Calculated properties

r2SCAN+rVV10 gives amorphous Ge38Ga29Se33 (remark: a learned potential made the glass) an electronic dielectric constant of 13.9 and a static dielectric constant of 19.5. r2SCAN+rVV10 predicts that Bi2O3-TiO2-Nb2O5 glass (37.4 mol% Bi2O3 and 15.3 mol% Nb2O5, balance TiO2) (remark: a learned potential made the glass) has an electronic dielectric constant of 5.33 and a static dielectric constant of 31.7. r2SCAN+rVV10 gives amorphous Hf57Al43 oxynitride with 18% N (remark: a learned potential made the glass) an electronic dielectric constant of 4.19 and a static dielectric constant of 16.3. r2SCAN+rVV10 predicts that SiO2-MgO glass (42 mol% MgO, balance SiO2) (remark: a learned potential made the glass) has an electronic dielectric constant of 2.50 and a static dielectric constant of 6.56.